Calculated properties

[r2SCAN+rVV10] SiSe2 (I-42d, tetragonal): shortest Si–Se bond length = 2.29 angstrom
[r²SCAN] Pt2InBi (P-6m2), (10-10) surface: surface energy σ = 0.84 J m-2
[r²SCAN] RbAu2PO4 (I-42d, tetragonal): formation enthalpy = -1.40 eV atom⁻¹
[HSE] CrTa3Se8 (P-6m2, hexagonal): calculated band gap = 0.00 eV
[r²SCAN] SrSO3 (Pnma, orthorhombic): bulk elastic modulus = 62 GPa
[r²SCAN] Nb2S (P4/nmm, tetragonal): bulk elastic modulus = 74 GPa
[HSE] Ca3Cu7Zn2 (C2/m, monoclinic), neutral Cu vacancy defect (6-fold site), 36-atom host supercell: DOS within ~0.4 eV of E_F = 0.364 states/eV per atom
[r2SCAN+rVV10] SrPt2Bi4 (P42/mnm, tetragonal): EFG tensor eigenvalue V_zz for Sr = -3.13 ×10²¹ V/m², (V_xx − V_yy)/V_zz at the Sr site = 0.88, absolute value of eQV_zz/h at the strontium nucleus = 23.0 MHz, max. NQR freq. (Sr) = 3.59 MHz, EFG tensor eigenvalue V_zz for Bi = -23.4 ×10²¹ V/m², (V_xx − V_yy)/V_zz at the Bi site = 0.26
[r2SCAN+rVV10] Ca6Bi3As (P21/c, monoclinic): shear modulus μ = 14.9 GPa, Young's modulus E = 39.0 GPa, ν = 0.31, ρ = 4.54 g/cm^3, bulk modulus of elasticity = 32.6 GPa, universal anisotropy factor A_U = 0.39
[r2SCAN+rVV10] MgAl2Se2S2 (R-3m, rhombohedral), evaluated at temperature T = 300 K: frequency ω at which the normalized cumulative κ_L reaches 50% = 73 cm-1, frequency ω at which the normalized cumulative κ_L reaches 90% = 127 cm-1
[r²SCAN] Mo2Sn3Pb (Fmm2, orthorhombic): lowest zone-center optical phonon frequency (negative if imaginary) = 83.34 cm-1
[r²SCAN] Sc2Ga3AlN6 (Cmmm), (010) surface, 19.2 Å film: surface energy σ = 0.91 J m-2
[DFT-LDA] ScZr6N8 (Fm-3m, cubic), compare: mixture: LDA equilibrium volume = 11.99 Å3/atom, LDA-calculated formation enthalpy ΔH_f at 0 K = -2.045 eV atom⁻¹
[PBE0] A-type La2O3, defect pair of a Hf dopant on a La site and a La vacancy defect: charge-state transition level (+/0) referenced to the VBM = 1.08 eV, charge-state transition level (0/2−) referenced to the VBM = 2.06 eV, charge-state transition level (2−/3−) referenced to the VBM = 5.44 eV
[r2SCAN+U] Pb2MnV2O8(OH) (P21/m): formation enthalpy = -2.00 eV atom⁻¹
[r²SCAN] PdCu4 (P42/m, tetragonal), (111) face: surface energy σ = 1.73 J m-2